Calculated properties

- NaCl-type gadolinium monoantimonide: r2SCAN+rVV10 real relative permittivity (n² − k²) at 633 nm 8.0, imaginary relative permittivity (2nk) at 633 nm 13
- Ti₃NiRhIrGa₃ (P-6, #174): r2SCAN real relative permittivity (n² − k²) at 633 nm 9.5, imaginary relative permittivity (2nk) at 633 nm 27
- W₄Fe₃ (P6/mmm, #191): r2SCAN real relative permittivity (n² − k²) at 633 nm -6.3, imaginary relative permittivity (2nk) at 633 nm 31
- Hf₈Zr₃ (R-3m, #166): r2SCAN real relative permittivity (n² − k²) at 633 nm -6.1, imaginary relative permittivity (2nk) at 633 nm 15
- CaFe2O4-type NaRh₂O₄: r2SCAN real relative permittivity (n² − k²) at 633 nm 6.8, imaginary relative permittivity (2nk) at 633 nm 2.5
- Sc₃RuPt₂Ge₃ (Amm2, #38): r2SCAN real relative permittivity (n² − k²) at 633 nm 6.6, imaginary relative permittivity (2nk) at 633 nm 15
- RuRh6Pt (P4/mmm): r2SCAN real relative permittivity (n² − k²) at 633 nm -37, imaginary relative permittivity (2nk) at 633 nm 34
- Ca₃PdAl₃Ge₂ (P-62m, #189): r2SCAN real relative permittivity (n² − k²) at 633 nm 12, imaginary relative permittivity (2nk) at 633 nm 17
- Sc4SiCSb (Cmcm): r2SCAN real relative permittivity (n² − k²) at 633 nm 9.5, imaginary relative permittivity (2nk) at 633 nm 15
- Sc₂PdPtGa₄ (Amm2, #38): r2SCAN real relative permittivity (n² − k²) at 633 nm 0.67, imaginary relative permittivity (2nk) at 633 nm 20
- Ba₃Cu₄Al₄ (I-43m, #217): r2SCAN real relative permittivity (n² − k²) at 633 nm -4.7, imaginary relative permittivity (2nk) at 633 nm 17
- Sr₄PdIn₃ (Pmm2, #25): r2SCAN real relative permittivity (n² − k²) at 633 nm -7.0, imaginary relative permittivity (2nk) at 633 nm 11